DFT results

Calculations on I-43d Sc4C3(100) on Cmc21 Si2N2O(110) with r2SCAN+rVV10 with HSE06 band edges yield a valence band offset of the film with respect to the substrate of 4.08 eV and a conduction band offset of the film with respect to the substrate of -1.60 eV.
With r2SCAN+rVV10 with HSE06 band edges, we obtain for the NaCl(110) [Fm-3m]/MoTe2(0001) [P6_3/mmc] heterojunction a valence band offset of the film with respect to the substrate of -2.33 eV and a conduction band offset of the film with respect to the substrate of 3.14 eV.
Calculations on the ZnGa2O4(111) [Fd-3m]/BiNbO4(010) [Pnna] heterojunction with r2SCAN+rVV10 with HSE06 band edges yield a valence band offset of the film with respect to the substrate of -0.21 eV.
Calculations on the TmOI(001) [P4/nmm]/InGaN2(010) [Pmc2_1] [wurtzite (10-10)] heterojunction with r2SCAN+rVV10 with HSE06 band edges (remark: 4f levels left out) yield a valence band offset of the film with respect to the substrate of -1.40 eV and a conduction band offset of the film with respect to the substrate of 1.02 eV.
Calculations on the CdS(11-20) [P6_3mc]/AlInAs2(100) [P-4m2] [zincblende (110)] heterojunction with r2SCAN+rVV10 with HSE06 band edges yield a valence band offset of the film with respect to the substrate of -1.37 eV and a conduction band offset of the film with respect to the substrate of -0.57 eV.
With r2SCAN+rVV10 with HSE06 band edges, we obtain for the SrS2(112) [I4/mcm]/Bi2O2Se(103) [I4/mmm] heterojunction a valence band offset of the film with respect to the substrate of 0.71 eV.
Calculations on the BaHCl(101) [P4/nmm]/KTaO3(110) [Pm-3m] heterojunction with r2SCAN+rVV10 with HSE06 band edges yield a valence band offset of the film with respect to the substrate of 0.85 eV and a conduction band offset of the film with respect to the substrate of 1.86 eV.
Calculations on the SrTiO3(110) [Pm-3m]/CuInS2(110) [I-42d] heterojunction with r2SCAN+rVV10 with HSE06 band edges yield a valence band offset of the film with respect to the substrate of -2.25 eV and a conduction band offset of the film with respect to the substrate of -0.103 eV.
Calculations on the TiO2(112) [I4_1/amd]/Bi2Al4O9(010) [Pbam] heterojunction with r2SCAN+rVV10 with HSE06 band edges yield a valence band offset of the film with respect to the substrate of -1.37 eV and a conduction band offset of the film with respect to the substrate of -1.64 eV.
Calculations on R-3m RbSmS2(0001) on Pbcn MgTe2O5(010) with r2SCAN+rVV10 with HSE06 band edges (remark: 4f levels left out) yield a valence band offset of the film with respect to the substrate of 2.69 eV and a conduction band offset of the film with respect to the substrate of 2.50 eV.
With r2SCAN+rVV10 with HSE06 band edges, we obtain for Im-3 IrAs3(100) on P4/nmm PrOCl(001) (remark: 4f levels left out) a valence band offset of the film with respect to the substrate of 2.86 eV and a conduction band offset of the film with respect to the substrate of -2.30 eV.
With r2SCAN+rVV10 with HSE06 band edges, we obtain for the KBiS2(10-11) [R-3m]/Si(100) [Fd-3m] heterojunction, coincidence cell 3 a valence band offset of the film with respect to the substrate of -1.64 eV and a conduction band offset of the film with respect to the substrate of -1.06 eV.
Calculations on the KI(100) [Fm-3m]/ScAlN2(010) [Pmc2_1] [wurtzite (10-10)] heterojunction with r2SCAN+rVV10 with HSE06 band edges yield a valence band offset of the film with respect to the substrate of -1.78 eV and a conduction band offset of the film with respect to the substrate of -1.28 eV.
Calculations on I41/amd ZrSiO4(100) on F-43m BAs(111)B with r2SCAN+rVV10 with HSE06 band edges yield a valence band offset of the film with respect to the substrate of -4.94 eV and a conduction band offset of the film with respect to the substrate of -0.21 eV.
Calculations on the Ca2V2O7(001) [P-1]/Ag2ZnSnS4(110) [I-42m] heterojunction with r2SCAN+rVV10 with HSE06 band edges yield a valence band offset of the film with respect to the substrate of -3.06 eV and a conduction band offset of the film with respect to the substrate of 0.12 eV.
With r2SCAN+rVV10 with HSE06 band edges, we obtain for the AgAlS2(101) [I-42d]/GaAs(100) [F-43m] heterojunction, coincidence cell 2 a valence band offset of the film with respect to the substrate of -1.10 eV and a conduction band offset of the film with respect to the substrate of 0.788 eV.
With r2SCAN+rVV10 with HSE06 band edges, we obtain for the CuI(11-20) [P6_3mc]/BiVO4(010) [C2/c] heterojunction a valence band offset of the film with respect to the substrate of 2.19 eV and a conduction band offset of the film with respect to the substrate of 1.64 eV.
With r2SCAN+rVV10 with HSE06 band edges, we obtain for the CdS(110) [F-43m]/HfO2(110) [Fm-3m] heterojunction a valence band offset of the film with respect to the substrate of 1.20 eV and a conduction band offset of the film with respect to the substrate of -2.12 eV.
With r2SCAN+rVV10 with HSE06 band edges, we obtain for the PtS(110) [P4_2/mmc]/Sm2O2Se(01-11) [P-3m1] heterojunction (remark: 4f levels left out) a valence band offset of the film with respect to the substrate of 0.61 eV and a conduction band offset of the film with respect to the substrate of -0.79 eV.
Calculations on P-4m2 Si3Ge(112) [diamond structure (110)] on Ia-3 Sc2O3(110) with r2SCAN+rVV10 with HSE06 band edges yield a valence band offset of the film with respect to the substrate of 3.47 eV and a conduction band offset of the film with respect to the substrate of -1.40 eV.
With r2SCAN+rVV10 with HSE06 band edges, we obtain for the ZnTe(110) [F-43m]/CdS(110) [F-43m] heterojunction a valence band offset of the film with respect to the substrate of 1.29 eV.
Calculations on the In4Se3(010) [Pnnm]/ZnAl2Te4(100) [I-4] heterojunction, coincidence cell 2 with r2SCAN+rVV10 with HSE06 band edges yield a valence band offset of the film with respect to the substrate of 0.940 eV and a conduction band offset of the film with respect to the substrate of -0.633 eV.
With r2SCAN+rVV10 with HSE06 band edges, we obtain for the InSe(0001) [R3m]/LuVO4(100) [I4_1/amd] heterojunction a valence band offset of the film with respect to the substrate of 3.05 eV and a conduction band offset of the film with respect to the substrate of -0.247 eV.
Calculations on the InSe(0001) [R3m]/MoS2(0001) [P6_3/mmc] heterojunction with r2SCAN+rVV10 with HSE06 band edges yield a valence band offset of the film with respect to the substrate of 0.02 eV and a conduction band offset of the film with respect to the substrate of -0.30 eV.
Calculations on the Sc2O2S(0001) [P6_3/mmc]/TeO3(0001) [R-3c] heterojunction with r2SCAN+rVV10 with HSE06 band edges yield a valence band offset of the film with respect to the substrate of 1.84 eV and a conduction band offset of the film with respect to the substrate of 1.94 eV.
Calculations on the RaF2(110) [Fm-3m]/AgAlTe2(101) [I-42d] heterojunction with r2SCAN+rVV10 with HSE06 band edges yield a valence band offset of the film with respect to the substrate of -3.81 eV and a conduction band offset of the film with respect to the substrate of 2.03 eV.
With r2SCAN+rVV10 with HSE06 band edges, we obtain for the PrBr3(10-11) [P6_3/m]/BiOBr(001) [P4/nmm] heterojunction (remark: 4f levels left out) a valence band offset of the film with respect to the substrate of 0.275 eV and a conduction band offset of the film with respect to the substrate of 1.79 eV.
Calculations on the Li2Te(110) [Fm-3m]/Ga2O3(100) [C2/m] heterojunction with r2SCAN+rVV10 with HSE06 band edges yield a valence band offset of the film with respect to the substrate of 3.49 eV and a conduction band offset of the film with respect to the substrate of 2.24 eV.
Calculations on the Bi12SiO20(110) [I23]/AlGaAs2(100) [P-4m2] [zincblende (110)] heterojunction, coincidence cell 2 with r2SCAN+rVV10 with HSE06 band edges yield a valence band offset of the film with respect to the substrate of -1.66 eV and a conduction band offset of the film with respect to the substrate of -0.0416 eV.
Calculations on R3m RbIO3(11-20) on F-43m ZnTe(110) with r2SCAN+rVV10 with HSE06 band edges yield a valence band offset of the film with respect to the substrate of -2.83 eV and a conduction band offset of the film with respect to the substrate of -1.27 eV.
Calculations on the CaAl4O7(100) [C2/c]/AgAlSe2(110) [I-42d] heterojunction with r2SCAN+rVV10 with HSE06 band edges yield a valence band offset of the film with respect to the substrate of -1.57 eV and a conduction band offset of the film with respect to the substrate of 1.99 eV.
With r2SCAN+rVV10 with HSE06 band edges, we obtain for the Mg2Ge(110) [Fm-3m]/ZnGeP2(110) [I-42d] heterojunction a valence band offset of the film with respect to the substrate of 0.76 eV and a conduction band offset of the film with respect to the substrate of -0.69 eV.